formula	symmetry	system	experimental value	functional	remark	result
ZrCu$_{3}$LiTe$_{4}$	P$\bar{4}$3m, No. 215	-	-	HSE	-	enthalpy of formation -0.67 eV/atom
LaAlTe2	Pm	-	-	r²SCAN+rVV10 and r²SCAN	-	peak electromechanical coupling k² of the shear thickness mode 3.7 %; maximum e$_{31}$,f 0.64 C m⁻²; maximum piezoelectric energy-harvesting figure of merit (FOM) 1.9 GPa
chalcopyrite AgInS2	I-42d	As substituting for In, 1 in 10	undoped AgInS2 (chalcopyrite, I-42d): band gap = 1.9 eV (direct, at unspecified low temperature, electroreflectance)	r²SCAN	-	calculated largest gap near E$_{F}$ 0.886 eV; calculated energy gap between occupied and unoccupied states 0.886 eV
Mo$_{5}$Sc	C2/m, No. 12	-	-	HSEsol	-	calculated band gap 0.00 eV
Zr$_{3}$Mg$_{3}$Sc$_{2}$	Amm2, No. 38	-	-	r²SCAN	-	Curie–Weiss temperature -2.3 K
Bi$_{2}$NdO$_{4}$Br	P4/mmm, No. 123	Sn-for-Bi substitution	-	r²SCAN with HSE06 band edges	-	number of unpaired spins in charge state +1 0.00; number of unpaired spins in charge state 0 1; number of unpaired spins in charge state -1 0.00
Ag$_{3}$SeS	C2/m, No. 12	-	-	r²SCAN	-	L* (CIELAB colour) 56; colour parameter a* 11; b* (CIELAB color) 2; CIELAB chroma C* 11
Ag2CdGeS4	Pna21	-	-	r²SCAN	-	highest phonon frequency ω$_{max}$ 399 1/cm; maximum ω$_{LO}$(Γ) 399 1/cm; first moment of the normalized phonon density of states 180 1/cm; Debye temperature θ$_{D}$ from the average phonon frequency 345 K; widest gap in the phonon density of states 56 1/cm; zero-point energy (ZPE) 33.5 meV atom⁻¹
GaNi$_{2}$Se$_{3}$	Cc, No. 9	-	-	r²SCAN	-	normalized volume derivative of the magnetic moment, (V/M)(dM/dV) 1.10; bulk modulus under hydrostatic loading 63.7 GPa
NbTaSe$_{3}$	P2$_{1}$/m, No. 11	-	-	r²SCAN	-	shear modulus 45.3 GPa; Young's modulus 111 GPa; Poisson ratio 0.23; crystal density 8.24 g/cc; bulk modulus under hydrostatic loading 63.0 GPa; universal elastic anisotropy (A$_{U}$) 0.93
Ba2TaN3	C2/c	neutral Ta vacancy, Ta-rich	-	r²SCAN	-	unrelaxed defect formation energy 13.65 eV; total magnetic moment change ΔM 1 μB
CuY$_{6}$S$_{5}$	C2/m, No. 12	-	-	r²SCAN	-	L* (CIELAB colour) 77; colour parameter a* -1; b* (CIELAB color) 23; CIELAB chroma C* 23
Pt$_{3}$MgLa$_{2}$P$_{4}$	P$\bar{4}$m2, No. 115	-	-	r²SCAN	-	R(450 nm) 43 %; R(550 nm) 42 %; R(633 nm) 42 %; R(650 nm) 42 %
SnPO$_{4}$F	Pnma, No. 62	-	-	r²SCAN+rVV10	-	incompressibility 72 GPa
Ca$_{5}$SrSe$_{6}$	C2/m, No. 12	-	-	TM	doubtful	electron band mass 0.39 m₀
RbBrCl$_{2}$	R$\bar{3}$m, No. 166	-	-	r²SCAN	doubtful	orientationally averaged effective hole mass (harmonic average) 1.984 m₀